First-principles data

crystal	symmetry	theory	remark	result
orthorhombic TiPt2Zn	Pmmn	r2SCAN	-	field gradient Vzz (Ti) 0.56 ×10²¹ V/m²; field gradient's asymmetry (Ti) 0.64; quadrupole coupling size (Ti) 3.36 MHz; highest NQR line (Ti) 0.690 MHz; field gradient Vzz (Zn) 1.18 ×10²¹ V/m²; field gradient's asymmetry (Zn) 0.56
orthorhombic KLiCu2Br4	I222	HSE12s	-	calculated smallest direct gap 4.605 eV
orthorhombic SrPtO3	Cmcm	PBEsol	-	calculated smallest direct gap 0.952 eV
cubic LuCu3O4	Pm-3n	r²SCAN+U	the magnetic order is undecided	largest atomic moment 0.43 μB; magnetisation 0.27 T; size of the spin polarisation at Fermi level 100 %; lead of parallel spins over the best other order 0.0 meV per magnetic atom
hexagonal NbSeS	P6_3mc	r²SCAN+rVV10	-	gap slope with pressure -27.7 meV/GPa; calculated gap slope with log volume 0.97 eV; calculated least direct gap slope with log volume 0.46 eV; log moment slope with log volume 0.90; hydrostatic bulk modulus 35.1 GPa
orthorhombic SrNiIrAl5	Imm2	r2SCAN	-	volume 18.2 Å³/atom
film of body-centered cubic Ta(110) on defect chalcopyrite ZnAl2Se4(100)	-	r²SCAN+rVV10	-	shortest distance across 2.53 Å; interface dipole -0.824 eV
ThFe2Al3	Cmmm	r2SCAN	-	magnetisation μ0M in r2SCAN 0.00 T